DFT results

Within DFT (r2SCAN), hexagonal Sn6Mn6Sm (space group P6/mmm) is found to have a rigidity modulus of 47.4 GPa, a Young's modulus of 114 GPa, a Poisson coefficient of 0.20, a mass density of 7.63 g/cc, a B of 61.9 GPa and an elastic anisotropy index Aᵁ of 0.06.
Within DFT (r2SCAN), rhombohedral Bi2TlLiO6 (space group R3) is found to have an average volume per atom of 14 A^3/atom.
hexagonal Cm(CO3)F (space group P-62m) was studied in DFT (r2SCAN), where its Cm spin moment magnitude (with SOC) equals 6.25 μ_B.
Within r²SCAN+rVV10, monoclinic Sn4As6P (space group Cc) is found to have a worst-axis ρ0λ of 152 ×10⁻¹⁶ Ω m².
Within DFT (r2SCAN), RhNiP (space group P4/nmm) is found to have a DOS within ~0.2 eV of EF of 0.123 states/eV per atom.
Within DFT (r2SCAN), rhombohedral KScC2O6 (space group R-3) is found to have a magnitude of e²qQ/h at the Sc site of 4.53 MHz, a highest NQR transition frequency for Sc of 0.970 MHz, a Vzz(C) of 3.06 ×10²¹ V/m², an asymmetry parameter η of the C EFG tensor of 0.00, a Vzz(O) of 12.4 ×10²¹ V/m² and an asymmetry parameter η of the O EFG tensor of 0.96.
Within DFT-PBEsol, trigonal AuScS2 (space group P3m1) is found to have an electron effective mass m* of 0.79 m_e.
orthorhombic ZnAu2Sr2Si5 (space group Amm2) (uniaxial strain ∥ [100]: +1%) was studied in WC, where its DOS within ~0.2 eV of EF equals 0.362 states/eV per atom, its strain energy equals 0.360 meV per atom and its uniaxial stress (tension positive) equals 0.702 GPa.
Within HSE06 + SOC, the ZnCdTe (Zn fraction 0.0625)/HgMgTe (Hg fraction 0.25) heterojunction, coherently strained to (001)-oriented CdTe is found to have a CBM of Hg0.25Mg0.75Te relative to Zn0.0625Cd0.9375Te of 0.198 eV, a VBM of Zn0.0625Cd0.9375Te relative to Hg0.25Mg0.75Te of 0.332 eV, a calculated bandgap of Zn0.0625Cd0.9375Te of 1.268 eV and a calculated bandgap of Hg0.25Mg0.75Te of 1.799 eV.
CaPt4Bi (space group F-43m) was studied in DFT (r2SCAN), where its absorption cross section per unit volume of a small sphere in water from 400 to 700 nm equals 14 μm²/μm³ and its absorption cross section per unit volume of a small sphere in water from 700 to 1350 nm equals 3.8 μm²/μm³.
monoclinic YLa2Rb3Se6 (space group C2/m) was studied in r²SCAN+rVV10, where its rubidium 4p occupation number per atom equals 6.0, its mean energy of the filled rubidium 4p states measured from the valence band edge equals -10.18 eV, its lanthanum 5d occupation number per atom equals 1.7, its lanthanum 4f occupation number per atom equals 0.2, its mean energy of the filled lanthanum 4f states measured from the valence band edge equals -0.66 eV and its yttrium 4d occupation number per atom equals 1.7.
trigonal Pt3Se4Te2 (space group P3m1) (uniaxial strain ∥ [11-20]: -0.8%) was studied in r²SCAN+D3(BJ), where its mean lateral strain ε_lat equals 0.402 %.
Within DFT (r2SCAN), substitutional S on the As site at the Al0.25Ga0.75As/GaAs(001) interface (impurity sheet density 1.56×10¹⁴ cm⁻²) is found to have an E_seg (relative to bulk GaAs) of -0.09 eV, an E_seg (relative to bulk Al0.25Ga0.75As) of 0.00 eV and a partition energy in Al0.25Ga0.75As relative to GaAs of -0.09 eV.
monoclinic Bi3SbS6 (space group P2_1/m) was studied in HSE06 with spin-orbit coupling, where its calculated energy band gap equals 1.2 eV.
When NiFe2Se4 (C2/m) is measured, the ordered moment is 1.9 μB (Cr3S4 type, powder, for Fe, 4.2 K, Fe in 2(c) sites, neutron diffraction). Within DFT (r2SCAN), NiFe2Se4 (space group C2/m) is found to have a magnetic moment on the nickel atom of -0.88 μ_B and a magnetic moment on the iron atom of 2.78 μ_B.
BaAuInGe2 (space group I4mm) was studied in MACE-MPA-0 (machine-learned potential), where its lowest Γ-point phonon frequency excluding acoustic modes (imaginary reported as negative) equals 42.85 cm-1.
Within r²SCAN+rVV10 with HSE06 band edges, the tetragonal BaWO4(001)/rhombohedral RbLuO2(0001) interface is found to have a VBM of BaWO4 relative to RbLuO2 of -5.03 eV and a CBM of BaWO4 relative to RbLuO2 of -3.98 eV.
Experimentally, CdTe (F-43m) has an electronic permittivity of 7.18 (zincblende). CdTe was studied in DFT (r2SCAN), where its r2SCAN high-frequency relative permittivity equals 7.42.
Within r²SCAN with HSE06 band edges, a native Cu interstitial in monoclinic NbCuO3 (space group P2_1/c) (at the chemical potential limit most favorable to the defect) is found to have a formation energy with the Fermi level at midgap of 2.08 eV.
tetragonal Zn2RuY3 (space group P4/mmm) was studied in DFT (r2SCAN), where its Re εr at 633 nm wavelength equals 3.7 and its absorptive part ε2 of the complex permittivity for 633 nm light equals 20.
Within DFT (r2SCAN), monoclinic PdFeP6 (space group C2/m) is found to have a rigidity modulus of 108 GPa, a Young's modulus of 261 GPa, a Poisson coefficient of 0.21, a mass density of 4.68 g/cc, a B of 147 GPa and an elastic anisotropy index Aᵁ of 0.02.
tetragonal Ta2Te (space group P4/nmm) was studied in r²SCAN+rVV10, where its mass density equals 12.58 g/cc, its decomposition energy ΔEd (compound minus competing phases) equals 2 meV per atom, its crystal binding energy relative to isolated atoms equals 6.65 eV per atom and its DOS at EF equals 0.82 per eV per atom.
Within DFT (r2SCAN), monoclinic Sn2GaMg3 (space group C2/c) is found to have an average volume per atom of 22 A^3/atom.
Within r²SCAN shifted to the HSE06 gap, monoclinic MnCe2O2S2 (space group C2/m) is found to have a direct-transition absorption onset at α = 1 × 10⁴ cm⁻¹ of 3.03 eV, a calculated absorption onset energy minus bandgap of 0.33 eV, a direct-transition absorption onset at α = 10 × 10⁴ cm⁻¹ of 3.24 eV, a direct-transition absorption coefficient α(589 nm) of 0.00 per μm and a η_max of an ideal 0.5 μm thick solar cell (direct transitions only) of 3.7 %.
Within MACE-MPA-0 (machine-learned potential), tetragonal InFeMn2 (space group P4/mmm) (remark: doubtful: it relaxed to a cell whose proportions differ from the given one's by over 8%) is found to have a bulk elastic modulus of 107 GPa.
Within PBEsol+D3(BJ), a 2D sheet of SiS2 (bilayer, 180° twist, S above subsurface S) is found to have an interlayer binding energy Eb of the two sheets of 0.505 J/m2.
orthorhombic BeFeSi (space group Fdd2) was studied in DFT (r2SCAN), where its mean atoms-in-molecules (AIM) charge on Fe equals -1.17 e, its mean atoms-in-molecules (AIM) charge on Be equals 1.56 e and its mean atoms-in-molecules (AIM) charge on Si equals -0.39 e.
Within DFT (r2SCAN), orthorhombic PbSrBaO4 (space group Cmcm) is found to have a calculated lowest direct bandgap of 1.81 eV and a calculated band gap with SOC of 1.79 eV.
Within r²SCAN+U+rVV10 shifted to the HSE06 gap, triclinic FeIBr (space group P-1) is found to have a refractive index at 589 nm in a direction 8° from the a axis of 1.99, a n (λ = 589 nm, E at 23° to c) of 2.05 and an index of refraction at 589 nm for light polarized almost perpendicular to the ac-plane of 2.08.
Within r²SCAN+rVV10, monoclinic USc2Tl3Te6 (space group C2/m) is found to have an electron effective mass m* of 1.00 m_e.
In the lab, V6O13 (C2/m) shows a formation enthalpy of -4420 kJ/mol, or -2.41 eV/atom (298 K). triclinic V6O13 (space group P-1) was studied in hybrid DFT (HSE06), where its formation enthalpy equals -2.5 eV per atom.
Within DFT (r2SCAN), columbite-type V2ZnO6 is found to have a phonon free energy at 50 K of 74 meV per atom, a phonon free energy at 100 K of 73 meV per atom, a phonon free energy at 200 K of 66 meV per atom, a phonon free energy at 298 K of 52 meV per atom, a phonon free energy at 600 K of -25 meV per atom and a phonon free energy at 1000 K of -182 meV per atom.